Simulation summary

r2SCAN predicts that cubic ScAl7 (space group Fm-3m) has a d_NN(Al–Al) of 2.87 Å and a shortest Sc–Al bond length of 2.87 Å.

r2SCAN+rVV10 with HSE06 band edges gives a vacancy on the S sublattice in orthorhombic BiCuS2 (space group Pnma) (4c site (0.38, 0.25, 0.68), most favorable growth conditions for this defect) (remark: further charges may be stable) a midgap formation energy of 1.48 eV.

r2SCAN gives hexagonal Pd3Au3Ga2 (space group P-62m) a real part of the relative permittivity at 633 nm of -5.5 and an ε″(633 nm) of 10.

r2SCAN+U predicts that tetragonal Mg14ZnCoO16 (space group P4/mmm) (temp. 600 K) has a lattice thermal conductivity along the a axis within a single 100 nm grain of 7.4 W m⁻¹ K⁻¹, a single-grain lattice thermal conductivity κ_l (b axis, 100 nm grain) of 7.4 W m⁻¹ K⁻¹ and a κ_L ∥ c (within one 100 nm grain) of 8.0 W m⁻¹ K⁻¹.

r2SCAN+SOC predicts that negative charge carriers (e⁻) in wurtzite-derived Zn3WN4 has a peak relaxation-time-normalized power factor at room temperature of 17 ×10¹⁰ W/(m K² s), a peak relaxation-time-normalized power factor at 600 K of 32 ×10¹⁰ W/(m K² s) and a peak relaxation-time-normalized power factor at 900 K of 37 ×10¹⁰ W/(m K² s).

r2SCAN predicts that trigonal SnGeSiO6 (space group P312) (remark: signs depend on the cell's orientation) has an electronic part of the linear electro-optic coefficient r22 of -0.10 pm/V and an electronic part of the linear electro-optic coefficient r41 of 0.00 pm/V.

r2SCAN predicts that monoclinic Pt3In2Sn2 (space group C2/m) has an elastic tensor component C46 of 7.2 GPa.

r2SCAN+rVV10 gives orthorhombic Ca8SnN2 (space group Immm) a calculated density of 2.53 g/cc, an energy above the convex hull of competing phases of 52 meV per atom, an E_coh of 3.50 eV atom⁻¹ and a density of states at the Fermi level of 0.30 per eV per atom.